| formula | symmetry | system | functional | remark | defect formation enthalpy with the Fermi energy at midgap [eV] |
|---|---|---|---|---|---|
| MgCd₂ZnTe₄ | I-4 | N at the Te position, in the growth environment that most promotes this defect | r2SCAN+rVV10 with HSE06 band edges | - | 2.16 |
| Be₂Si₂AsP₃ | C2 | Li at the Be position, in the growth environment that most promotes this defect | r2SCAN with HSE06 band edges | - | 1.16 |
| Ca₂Bi₂Se₅ | P-3m1 | vacant Bi site, in the growth environment that most promotes this defect | r2SCAN+rVV10 with HSE06 band edges | further charges may be stable | 1.22 |
| InGaAs2 | I-42d | interstitial As, in the growth that favours it most | r2SCAN+rVV10 with HSE06 band edges | further charges may be stable | 2.83 |
| ZnGeAsP | Cc | C at the P position, in the growth environment that most promotes this defect | r2SCAN with HSE06 band edges | - | 1.72 |
| wurtzite MgTe | - | I at the Te position, in the growth environment that most promotes this defect | r2SCAN+rVV10 with HSE06 band edges | further charges may be stable | 0.17 |
| MgSeO₃ | Pnma | Sc at the Mg position, in the growth environment that most promotes this defect | r2SCAN with HSE06 band edges | - | 1.54 |
| BiSe₂ | C2/m | S at the Se position, Wyckoff position 4i (0.31, 0, 0.38), at the chemical potential limit that most favours the defect | r2SCAN+rVV10 with HSE06 band edges | - | 0.03 |
| gittinsite (CaZrSi₂O₇) | - | La at the Ca position, in the growth environment that most promotes this defect | r2SCAN with HSE06 band edges | further charges may be stable | -0.64 |
| NaBa₄Sb₃O₁₂ | Im-3m | Si at the Sb position, in the growth environment that most promotes this defect | r2SCAN with HSE06 band edges | further charges may be stable | 1.95 |
| α-AgGaO₂ | R-3m | Si at the Ga position, host decomposition products as atomic reservoirs | r2SCAN with HSE06 band edges | further charges may be stable | 0.89 |
| AgVO3·H2O | Pnma | Ag vacancy, in the growth that favours it most | r2SCAN+rVV10 with HSE06 band edges | further charges may be stable | 0.59 |
| delafossite CuGaO₂ | R-3m | native Cu interstitial, in the growth environment that most promotes this defect | r2SCAN with HSE06 band edges | - | 2.57 |
| Ca3Al2As4 | C2/c | Ca on Al's site, in the growth that favours it most | r2SCAN with HSE06 band edges | - | 0.93 |
| KCu₄AsS₄ | P2₁ | vacant Cu site, 2a position (0.13, 0.49, 0.39), optimal growth conditions for forming this defect | r2SCAN with HSE06 band edges | - | 0.03 |
| Ga₅P₃Se₃ | Pmm2 | C at the P position, 1c position, (x, y, z) = (0.5, 0, 0.75), growth chemical potentials minimizing the defect's E_form | r2SCAN with HSE06 band edges | - | 1.37 |